First-principles data

ScRh2IrB (P4/mmm, No. 123), 193Ir Mössbauer spectrum by DFT-r2SCAN → isomer shift at Ir nuclei with respect to a metallic Ir absorber 0.04 mm/s
Rh5IrPd2 (I4/mmm, No. 139), 193Ir Mössbauer spectrum by DFT-r2SCAN → isomer shift at Ir nuclei with respect to a metallic Ir absorber 0.81 mm/s
IrBiP (P21/c), 193Ir Mössbauer spectrum by DFT-r2SCAN → isomer shift at Ir nuclei with respect to a metallic Ir absorber -0.17 mm/s
CuIrTeO6 (C2/c, No. 15), 193Ir Mössbauer spectrum by DFT-r2SCAN → isomer shift at Ir nuclei with respect to a metallic Ir absorber -0.77 mm/s
MnIrO4 (I41md, No. 109), 193Ir Mössbauer spectrum by DFT-r2SCAN → isomer shift at Ir nuclei with respect to a metallic Ir absorber -0.73 mm/s
NaIrTl2H6 (P-3m1), 193Ir Mössbauer spectrum by DFT-r2SCAN → isomer shift at Ir nuclei with respect to a metallic Ir absorber 0.45 mm/s
Ti6Ni5Ir (C2/m), 193Ir Mössbauer spectrum by DFT-r2SCAN → isomer shift at Ir nuclei with respect to a metallic Ir absorber 2.22 mm/s